First-principles data

B2 nickel monoaluminide (Pm-3m) by LDA => cell volume V (Z = 1) 22.74 Å³
ReGa intermetallic (P6_3/mmc) by r2SCAN => unit cell volume 122.9 Å³, number of atoms in the cell 8
calcium scandium oxide (Ca2Sc6O) (Fm-3m) by MACE-MPA-0 (machine-learned potential) => volume of the conventional unit cell (36 atoms) 863.8 Å³
BrHg2I7Mo3 (P-1) by r2SCAN+rVV10 => unit cell volume (Z = 2) 872.3 Å³, volume per atom 33.55 Å³
Pr2YPt2 intermetallic (C2/m) by r2SCAN => cell volume 533.6 Å³, number of atoms in the cell 20
LiMgMn2GeAs (P4mm) by r2SCAN => unit-cell volume 104.2 Å³, number of atoms in the cell 6
bronze-phase titanium dioxide by PBE => cell volume V 292.8 Å³, number of atoms in the cell 24, volume per atom 12.20 Å³
NbAu intermetallic (P4/mmm) by HSE06 => volume of the conventional unit cell 34.52 Å³, number of atoms in the cell 2
Ba2Ca2H5KS4Sr2 (Ccce) by r2SCAN => unit cell volume 1478 Å³, number of atoms in the cell 64
As2B3Sb (P3m1) by r2SCAN => unit-cell volume (Z = 1) 91.18 Å³
europium tantalum niobium oxide (EuTa2NbO6) (Immm) by r2SCAN => volume of the conventional unit cell (40 atoms) 498.0 Å³
Hf4Zr (I4/m) by rev-vdW-DF2 => unit-cell volume (10 atoms) 220.2 Å³, volume per atom 22.02 Å³
LiScPt2 intermetallic (Fm-3m) by r2SCAN => unit cell volume 248.3 Å³, number of atoms in the cell 16, volume per atom 15.52 Å³
MnSb2O6 (P42/mnm) by HSE06 => volume of the conventional unit cell (Z = 2) 209.5 Å³, volume per atom 11.64 Å³
ordered Ge0.5Si0.5O2 (Pmmm) by PET-MAD-S 1.6 (machine-learned potential) => unit-cell volume (12 atoms) 102.8 Å³
As4Sc5Se (I4/m) by r2SCAN => unit cell volume (Z = 2) 409.3 Å³
zirconium niobium ruthenium carbide (ZrNbRuC) (P-6m2) by HISS => unit cell volume (Z = 2) 114.4 Å³
Ga3As2Sb (Cm) by PBE => unit cell volume (Z = 4) 619.5 Å³
niobium sulfide (Nb3S2) (I4/mmm) by GFN1-xTB (tight binding) (remark: doubtful: it relaxed to a cell whose proportions differ from the given one's by over 8%) => unit cell volume (10 atoms) 164.2 Å³
alpha-silicon nitride by GFN1-xTB (tight binding) => unit-cell volume 320.0 Å³, number of formula units Z 4
silica (C222_1) by PET-MAD-S 1.6 (machine-learned potential) => unit cell volume (24 atoms) 355.8 Å³
PbBi intermetallic (P-6m2) by SevenNet-0 (machine-learned potential) => cell volume V 63.64 Å³, number of atoms in the cell 2
yttrium aluminum indium nitride (Y3Al3In2N8) (P2/m) by PBEsol => cell volume 192.8 Å³, number of atoms in the cell 16, volume per atom 12.05 Å³
IrHg2 intermetallic (P4/mmm) by r2SCAN => cell volume (Z = 1) 64.99 Å³